Calculated properties

Task: estimate the DD-RSH-CAM result for an aluminum substitutional on titanium (AlTi) in Hf₃TiO₈ (I4̄2m).
Answer: (3+/1+) level relative to the valence band maximum 1.59 eV, (3+/1+) level's depth below the conduction band minimum 4.68 eV, (1+/1-) level relative to the valence band maximum 1.72 eV and (1+/1-) level's depth below the conduction band minimum 4.56 eV

Q: What does DD-RSH-CAM give for a selenium vacancy (VSe) in Zn₂TeSe (P4̄m2)?
A: The (2+/0) level relative to the valence band maximum is 1.22 eV and the (2+/0) level's depth below the conduction band minimum is 1.21 eV.